DFT results

Ca₈Ga₂Ge in No. 12; r2SCAN meta-GGA; number of 4s electrons per gallium atom in filled states: 1.6; occupied Ga 4s band center relative to the Fermi level: -5.96 eV; number of 4p electrons per gallium atom in filled states: 3.8; occupied Ga 4p band center relative to the Fermi level: -1.29 eV; number of 4s electrons per germanium atom in filled states: 1.7; occupied Ge 4s band center relative to the Fermi level: -8.22 eV
a-ZrAlOx (Zr:Al = 94:6); r2SCAN+rVV10 (remark: a learned potential made the glass); volumetric mass density: 5.40 g/cm^3
K₂LiZnBr₅ in No. 36; r2SCAN+rVV10; formation energy relative to the convex hull: 23 meV per atom; E_coh per atom: 3.00 eV/atom; crystal density: 3.57 g/cm^3
Ni₃Ge(111) on an Au(111) substrate; r2SCAN+rVV10; work of separation W_sep: 2.74 J m⁻²; minimum interfacial distance: 2.54 Å; contact potential difference: -0.268 eV
Cr(PO₄)F in No. 15, at a temperature of 300 K; r2SCAN+U; a-axis lattice thermal conductivity of a single 100 nm grain: 5.4 W m⁻¹ K⁻¹; grain-interior phonon thermal conductivity parallel to b at 100 nm grain size: 5.1 W m⁻¹ K⁻¹; lattice contribution to the thermal conductivity along c within one grain of size 100 nm: 6.1 W m⁻¹ K⁻¹
TaSe₂H in No. 160; rVV10; volume: 17.6 Å^3/atom
a-Nb₀.₄₃Si₀.₃₅Ti₀.₂₂Ox; r2SCAN+rVV10 (remark: a learned potential made the glass); mass per unit volume: 3.474 g/cm^3; Young's modulus (Y): 69.987 GPa; mean cationic coordination number ⟨CN⟩: 4.889; mean bond length: 1.838 Å; ΔEf: -2.951 eV/atom
YPd₂Sn₂ in No. 129; r2SCAN meta-GGA; electronic density of states at the Fermi level N(EF): 0.49 per eV per atom
Ca₂Pt₂Zn₃Ga in No. 8; r2SCAN meta-GGA; number of 5d electrons per platinum atom in filled states: 9.4; occupied Pt 5d band center relative to the Fermi level: -3.46 eV; number of 3d electrons per zinc atom in filled states: 10; occupied Zn 3d band center relative to the Fermi level: -7.31 eV; number of 4s electrons per gallium atom in filled states: 1.5; occupied Ga 4s band center relative to the Fermi level: -6.38 eV
NbI2Br2 in Immm; r2SCAN+rVV10; volume: 32.6 Å^3/atom
Sr₂CdUO₆ in No. 14, electrons; HSE06+SOC (remark: The electrons are so heavy that they may hop rather than move in bands, which the calculation assumes); S at carrier concentration 1e+18 cm⁻³ and T = 600 K: -812 μV K⁻¹; S at carrier concentration 1e+19 cm⁻³ and T = 600 K: -613 μV K⁻¹; S at carrier concentration 1e+20 cm⁻³ and T = 600 K: -414 μV K⁻¹; S at carrier concentration 1e+21 cm⁻³ and T = 600 K: -210 μV K⁻¹
Cd2P3Cl in C2/c, at 600 K; r2SCAN meta-GGA; ω at 50% κph accumulation: 33 cm-1; ω at 90% κph accumulation: 185 cm-1
Rb₆ZnCoO₅ in No. 8; r2SCAN+U; zz component of the Zn electric-field-gradient tensor in its principal axis system: 20.4 ×10²¹ V/m²; η of the EFG at Zn: 0.13; unsigned quadrupole coupling constant (QCC) of Zn: 60.3 MHz; Zn NQR frequency ν_NQR (highest line): 18.0 MHz; zz component of the Co electric-field-gradient tensor in its principal axis system: 4.99 ×10²¹ V/m²; η of the EFG at Co: 0.66
W₄MoCr₅ in No. 123; r2SCAN meta-GGA; electronic density of states at the Fermi level N(EF): 0.44 per eV per atom
HgSnS in No. 11; HSE06+SOC; intrinsic Seebeck coefficient at 300 K: 48 μV K⁻¹; intrinsic Seebeck coefficient at 600 K: 51 μV K⁻¹; intrinsic Seebeck coefficient at 900 K: 32 μV K⁻¹
eta-Mo3Fe3N in Fd-3m; r2SCAN meta-GGA; magnetic moment per atom: 1.21 μB/atom
CuGaSeS in No. 9, (0 1 0) slab, top layer Cu, then GaSeS; r2SCAN meta-GGA; surface energy γ: 0.49 J m⁻²
Bi4Si3O12 in I-43d, electrons; r2SCAN+SOC; S at carrier concentration 1e+18 cm⁻³ and T = 600 K: -755 μV K⁻¹; S at carrier concentration 1e+19 cm⁻³ and T = 600 K: -556 μV K⁻¹; S at carrier concentration 1e+20 cm⁻³ and T = 600 K: -358 μV K⁻¹; S at carrier concentration 1e+21 cm⁻³ and T = 600 K: -159 μV K⁻¹
PrNiZnAl₃ in No. 187; r2SCAN meta-GGA; volume: 17.4 Å^3/atom
Ni₂Mn₃W(PO₄)₆ in No. 1; r2SCAN+U; stiffness coefficient c24: -2.3 GPa; stiffness coefficient c25: -9.6 GPa; stiffness coefficient c26: -22.6 GPa; stiffness coefficient c34: -14.6 GPa; stiffness coefficient c35: -17.5 GPa; stiffness coefficient c36: -6.5 GPa
NaLuCl₄ in No. 60; r2SCAN and r2SCAN+rVV10; ε_inf: 2.77; ionic dielectric constant ε_ion: 3.26; refraction index: 1.66; birefringence Δn: 0.043; sub-gap reflectivity R: 0.062; electronic part of the polarisability (αel): 13.8 Å³ per formula unit
C₁₂H₁₀Cl₂HgN₂O₄ in No. 2; r2SCAN+rVV10; enthalpy of formation: -0.37 eV/atom
SrAgP in No. 194, S_{P}, defect formation energy minimized over growth conditions; r2SCAN with HSE06 band edges; energy of formation for net charge +1 with the electron chemical potential at the VBM: 1.52 eV; energy of formation for net charge 0 with the electron chemical potential at the VBM: 2.41 eV
Na2YbCdSb2 in Pmc21, electrons; HSE06+SOC; S at carrier concentration 1e+18 cm⁻³ and T = 900 K: -388 μV K⁻¹; S at carrier concentration 1e+19 cm⁻³ and T = 900 K: -413 μV K⁻¹; S at carrier concentration 1e+20 cm⁻³ and T = 900 K: -238 μV K⁻¹; S at carrier concentration 1e+21 cm⁻³ and T = 900 K: -101 μV K⁻¹
BaSnOTe in No. 62, at a temperature of 300 K; r2SCAN+rVV10; cubic anharmonicity of the forces at classical thermal amplitudes as a percentage of the harmonic term: 21; percentage of the inverse lifetime of heat-carrying phonons due to four-phonon collisions: 13; Wigner coherence term as a percentage of total κL: 15
Nd2Co(SO4)2(TeO3)2 in P-1; r2SCAN+U; zz component of the Co electric-field-gradient tensor in its principal axis system: 10.1 ×10²¹ V/m²; η of the EFG at Co: 0.51; unsigned quadrupole coupling constant (QCC) of Co: 102 MHz; Co NQR frequency ν_NQR (highest line): 21.4 MHz; zz component of the Te electric-field-gradient tensor in its principal axis system: -48.6 ×10²¹ V/m²; η of the EFG at Te: 0.14
CaIn2O4 in I4/mmm; r2SCAN+D3(BJ); crystal density: 6.111 g/cm^3; mean NN distance: 2.129 Å; unit cell dimension a: 3.162 Å; length of lattice vector c: 18.14 Å; average distance from the Ca site to its 8 nearest neighbors: 2.546 Å
K₄Sc₃RuO₈ in No. 166; r2SCAN meta-GGA; me* (∥ ab): 36 m_e; conduction-band effective mass along c: 42 m_e
Fm-3m ThN(100) on P-4m2 InGaAs2(001) [zincblende (100)]; r2SCAN+rVV10 (remark: this method failed a lab check: work of separation); work of separation W_sep: 1.66 J m⁻²
Pmmn Cu3Al(021) on P63/mmc WS2(0001); r2SCAN+rVV10 with HSE06 band edges (remark: this method failed a lab check: a barrier's change between two metals on one substrate); electron barrier height: 0.64 eV; hole barrier height: 0.87 eV
Hf₆C₅ in No. 12, (1 0 1̄) slab; r2SCAN meta-GGA; surface energy γ: 2.01 J m⁻²
InRhO3 in Pnma; r2SCAN meta-GGA; static εr: 21.0